Measured properties

[experimental] Hf (P63/mmc, hcp): Sommerfeld coefficient = 2.2 mJ/(mol K²)
[experimental] ZrB2: Sommerfeld coefficient = 0.93 mJ/(mol K²)
[experimental] Ce3Al11 (La3Al11 type, low-temperature value, magnetically ordered state): Sommerfeld coefficient = 354 mJ/(mol K²)
[experimental] UPt3 (hexagonal): Sommerfeld coefficient = 424 mJ/(mol K²)
[experimental] Cu: Sommerfeld coefficient = 0.753 mJ/(mol K²)
[experimental] Pd: Sommerfeld coefficient = 9.4 mJ/(mol K²)
[experimental] Ce0.25Y0.75Pd2Si2 (heavy fermion): Sommerfeld coefficient = 145 mJ/(mol K²)
[experimental] CeRu2Si2 (fct): Sommerfeld coefficient = 330 mJ/(mol K²)
[experimental] PrBa2Cu3O6 (linear term of insulating compound): Sommerfeld coefficient = 46 mJ/(mol K²)
[experimental] CePd3B (antiperovskite LaPd3B type, as-cast, low-temperature linear term near 0.4 K): Sommerfeld coefficient = 3700 mJ/(mol K²)
[experimental] Sc0.1Yb0.9CuAl: Sommerfeld coefficient = 375 mJ/(mol K²)
[experimental] Pb (low-temperature linear term, rough value): Sommerfeld coefficient = 2.93 mJ/(mol K²)
[experimental] Mo0.5Re0.5 (bcc): Sommerfeld coefficient = 4.4 mJ/(mol K²)
[experimental] NbC0.845 (Fm-3m, B1, disordered): Sommerfeld coefficient = 2.34 mJ/(mol K²)
[experimental] CeAl2 (Fd-3m, MgCu2 type, low-temperature value, zero field): Sommerfeld coefficient = 135 mJ/(mol K²)
[experimental] CeCu2Si2 (approximate, low temperature limit): Sommerfeld coefficient = 1100 mJ/(mol K²)
[experimental] BaPb0.7Bi0.3O3: Sommerfeld coefficient = 0.75 mJ/(mol K²)
[experimental] HfRh (annealed 2 h at 1300 C): Sommerfeld coefficient = 2.5 mJ/(mol K²)
[experimental] Li: Sommerfeld coefficient = 1.67 mJ/(mol K²)
[experimental] CeB6: Sommerfeld coefficient = 249.9 mJ/(mol K²)
[experimental] U0.9Th0.1Al2 (Fd-3m, C15 Laves, from fit with spin-fluctuation term): Sommerfeld coefficient = 171 mJ/(mol K²)
[experimental] Cu (from helium-temperature specific heat): Sommerfeld coefficient = 0.688 mJ/(mol K²)
[experimental] (La0.925Ca0.075)2CuO4 (normal state): Sommerfeld coefficient = 17.01 mJ/(mol K²)
[experimental] Fe0.9Zr0.1 (amorphous): Sommerfeld coefficient = 23.2 mJ/(mol K²)